tetragonal BeCdSn₂As₄ (I4̄2m, tetragonal), conduction electrons / HSE06 + spin-orbit coupling / Seebeck coefficient at 300 K and a carrier concentration of 1e+18 cm⁻³ -325 μV/K / Seebeck coefficient at 300 K and a carrier concentration of 1e+19 cm⁻³ -146 μV/K / Seebeck coefficient at 300 K and a carrier concentration of 1e+20 cm⁻³ -43 μV/K
monoclinic LiBaBiS₃ (P2₁/m, monoclinic) / r2SCAN+rVV10 / electron DOS effective mass 0.96 m₀ / CB effective density of states at 300 K 2.3e+19 per cm³ / CB1–CB2 separation 0.34 eV / mh* 1.4 m₀ / m*_DOS,h 2.5 m₀ / effective DOS Nv (T = 300 K) 9.8e+19 per cm³
MnPt3 (P63/mmc) / r2SCAN / calculated E_gap with SO coupling 0.00 eV
orthorhombic RhPdSi₂ (Pmc2₁, orthorhombic) / r2SCAN / Rh 4d partial density of states at the Fermi level per eV per Rh atom 0.31 / Pd 4d partial density of states at the Fermi level per eV per Pd atom 0.18 / Si 3p partial density of states at the Fermi level per eV per Si atom 0.18
tetragonal KCu₂InF₈ (I422, tetragonal) / r2SCAN+U / F-site Vzz 10.8 ×10²¹ V/m² / F quadrupolar asymmetry parameter ηQ 0.40
monoclinic KAcSnS₄ (P2₁/m, monoclinic) / r2SCAN+rVV10 / electron m* (∥ b) 0.47 m₀ / me* (8° from [100]) 0.76 m₀ / effective electron mass at 8° to the ab-plane normal 2.1 m₀
tetragonal Zr₄NbFe₅ (P4/mmm, tetragonal) / r2SCAN / largest on-site spin moment (sphere-integrated) 1.68 μB
orthorhombic TaW₂Mo (Immm, orthorhombic) / r2SCAN / volume-specific absorption cross-section σ_abs/V of a small sphere in H₂O (400–700 nm) 11 μm²/μm³ / volume-specific absorption cross-section σ_abs/V of a small sphere in H₂O (700–1350 nm) 4.3 μm²/μm³
SrGaSi (P63/mmc) / r2SCAN / plasma energy ħω_p 3.96 eV / RMS Fermi velocity 6.52 ×10⁵ m/s / resistivity–mean free path product (ρλ) 20.9 ×10⁻¹⁶ Ω m² / minimum plasma energy ħω_p 3.00 eV / ħω_p (max) 4.36 eV / electrical resistivity times electron mean free path (ρ·λ) for transport along the best axis 17.2 ×10⁻¹⁶ Ω m²
tetragonal AuInS₂ (I4̄2m, tetragonal) / r2SCAN+rVV10 / calculated min. direct gap 2.69 eV / calculated E_gap with SO coupling 2.09 eV
SrCd6Zn3Ag (P-6m2) / PET-OMat-S (machine-learned potential) / c44 14.98 GPa / highest zone-center phonon frequency of the computed cell 147.2 cm⁻¹ / ΔE_mix vs. P6̄m2 SrCd₆Zn₄ and P6̄m2 SrCd₆Ag₄ -0.782 meV/atom / ν (Hill average) 0.374 / isotropic aggregate VP 3.038 km/s / polycrystalline transverse sound velocity 1.364 km/s
rhombohedral KDyS₂ (R3̄m, rhombohedral), native S interstitial (Sᵢ), in the growth environment that most promotes this defect / r2SCAN+rVV10 with HSE06 band edges / defect formation enthalpy with the Fermi energy at midgap 1.65 eV